First-principles data

* Pr4Ni3Ga (Pmm2, orthorhombic): Meep, on r²SCAN dense-line contrast of the mask 93.9 %, mask-induced best-focus difference between two pitches 13.3 nm